First-principles data

When Pb3SnS4 (R-3m) is calculated with BEEF-vdW, the lowest Γ-point phonon frequency excluding acoustic modes (imaginary reported as negative) is -37.45 cm-1.

When trigonal As2Se3 (P-3m1) (under biaxial strain of +2.4% in the (0001) plane, other dimensions fixed) is calculated with SevenNet-l3i5+D3(BJ) (machine-learned potential), the lowest Γ-point phonon frequency excluding acoustic modes (imaginary reported as negative) is -29.89 cm-1.

We ran GGA-PBEsol on tetragonal ZnCuAgSiSe4 (I-4) ((100) in-plane biaxial strain of -0.5%) and found that its lowest Γ-point phonon frequency excluding acoustic modes (imaginary reported as negative) is 43.50 cm-1.

We ran r²SCAN on MnCo2Ga3 (P4/mmm) (-3.6% biaxial strain in the (110) plane, other dimensions held) and found that its lowest Γ-point phonon frequency excluding acoustic modes (imaginary reported as negative) is 118.4 cm-1.